Simulation summary

DMACuCl3 in P-1 by r2SCAN+rVV10 -> nearest neighbours (N–H) 1.03 Å, nearest neighbours (H–C) 1.09 Å, nearest neighbours (Cu–Cl) 2.24 Å
Hf4AuN2S in P-6m2 by DFT (r2SCAN) -> nearest neighbours (Hf–N) 2.24 Å, nearest neighbours (Hf–S) 2.62 Å, nearest neighbours (Au–Hf) 2.90 Å
Zn2Ag3Sr in Cmcm by DFT (r2SCAN) -> nearest neighbours (Ag–Zn) 2.63 Å, nearest neighbours (Sr–Ag) 3.35 Å
In2MgSrBa2 in Pmc2_1 by DFT (r2SCAN) -> nearest neighbours (Mg–In) 3.07 Å, nearest neighbours (Ba–In) 3.46 Å, nearest neighbours (Sr–In) 3.48 Å
Bi3Ba8Sb2 in Cmmm by r2SCAN+rVV10 -> nearest neighbours (Ba–Sb) 3.48 Å, nearest neighbours (Ba–Bi) 3.50 Å
Ni7P4 in P-6m2 by DFT (r2SCAN) -> nearest neighbours (Ni–P) 2.15 Å
slawsonite (strontium aluminosilicate) by DFT (r2SCAN) -> nearest neighbours (Si–O) 1.61 Å, nearest neighbours (Al–O) 1.73 Å, nearest neighbours (Sr–O) 2.59 Å
Na2Ag2CdBr6 in C2/m by r2SCAN+rVV10 -> nearest neighbours (Cd–Br) 2.73 Å, nearest neighbours (Ag–Br) 2.80 Å, nearest neighbours (Na–Br) 2.90 Å